DFT results

PBEsol+DMFT at 600 K with a fixed double counting run on ZnBeMn₂Ti₂ [C2/m], double counting: fixed, kelvin: 600 finished: smaller of the magnetic-ion shares of the valence and conduction band edge states in DMFT, taken as 0 when no gap exists or a wide band sets it = 0.0 %
PBEsol+DMFT at 600 K with a fixed double counting run on Fe2NiSi [F-43m], double counting: fixed, kelvin: 600 finished: smaller of the magnetic-ion shares of the valence and conduction band edge states in DMFT, taken as 0 when no gap exists or a wide band sets it = 0.0 %
PBEsol+DMFT at 600 K run on Mn₄KAsSe₃ [Amm2], double counting: following, kelvin: 600 finished: smaller of the magnetic-ion shares of the valence and conduction band edge states in DMFT, taken as 0 when no gap exists or a wide band sets it = 37 %
PBEsol+DMFT at 600 K with a fixed double counting run on L21 FeCo₂Si, double counting: fixed, kelvin: 600 finished: smaller of the magnetic-ion shares of the valence and conduction band edge states in DMFT, taken as 0 when no gap exists or a wide band sets it = 0.0 %
PBEsol+DMFT at 600 K run on HfMnO₃ [R3c], double counting: following, kelvin: 600 finished: smaller of the magnetic-ion shares of the valence and conduction band edge states in DMFT, taken as 0 when no gap exists or a wide band sets it = 14 %
PBEsol+DMFT at 600 K run on TaFeO₄ [I4₁md], double counting: following, kelvin: 600 finished: smaller of the magnetic-ion shares of the valence and conduction band edge states in DMFT, taken as 0 when no gap exists or a wide band sets it = 7 %
PBEsol+DMFT at 600 K run on CoBaF₄ [Cmc2₁], double counting: following, kelvin: 600 finished: smaller of the magnetic-ion shares of the valence and conduction band edge states in DMFT, taken as 0 when no gap exists or a wide band sets it = 96 %, mean long-time local moment on cobalt in dynamical mean-field theory = 2.9 μB
PBEsol+DMFT at 600 K run on FeOCl [Pmmn], double counting: following, kelvin: 600 finished: smaller of the magnetic-ion shares of the valence and conduction band edge states in DMFT, taken as 0 when no gap exists or a wide band sets it = 33 %